BeMg$_{3}$SeTe$_{3}$ (Cm, #8) | PET-OMAD-S (machine-learned potential) (remark: without LO-TO splitting) | highest zone-center phonon frequency 426 cm⁻¹
ordered In$_{0.25}$Al$_{0.75}$As$_{0.25}$Sb$_{0.75}$ (R3m, #160), constrained to the InAl$_{3}$PSb$_{3}$ lattice | HSE (remark: without LO-TO splitting) | highest zone-center phonon frequency 348 cm⁻¹
Nb$_{3}$Ru (Fm-3m, #225) | DFT-LDA (remark: doubtful: differences from other cells or methods may come from unequal k-meshes, smearings or other settings; without LO-TO splitting) | highest zone-center phonon frequency 239 cm⁻¹
AgBa$_{2}$Br$_{5}$ (C2/c, #15), constrained to the AgPb$_{2}$Br$_{5}$ lattice | r²SCAN (remark: without LO-TO splitting) | highest zone-center phonon frequency 160 cm⁻¹
Mg$_{2}$PbGePAs$_{3}$ (P1, #1) | HSE (remark: without LO-TO splitting) | highest zone-center phonon frequency 361 cm⁻¹
Li$_{2}$CdSiSe$_{2}$Te$_{2}$ (Fmm2, #42) | SG4 (remark: without LO-TO splitting) | highest zone-center phonon frequency 408 cm⁻¹
monoclinic SiAs (C2/m) | r2SCAN+rVV10 (remark: without LO-TO splitting) | highest zone-center phonon frequency 521 cm⁻¹
Li$_{8}$SiO$_{6}$ (P6$_{3}$cm, #185) | r²SCAN (remark: without LO-TO splitting) | highest zone-center phonon frequency 936 cm⁻¹
Li$_{2}$Se$_{2}$SbPS$_{2}$ (Pm, #6) | PET-MAD-S 1.6 (machine-learned potential) (remark: without LO-TO splitting) | highest zone-center phonon frequency 548 cm⁻¹
Ba$_{2}$HfSnO$_{6}$ (Fm-3m, #225) | r²SCAN (remark: without LO-TO splitting) | highest zone-center phonon frequency 784 cm⁻¹
MgHg6Se5Te2 (R3m) | SevenNet-l3i5 (machine-learned potential) (remark: without LO-TO splitting) | highest zone-center phonon frequency 262 cm⁻¹
Pt$_{2}$Pd$_{3}$ (I4/mmm, #139) | EAM (force field) (remark: without LO-TO splitting) | highest zone-center phonon frequency 197 cm⁻¹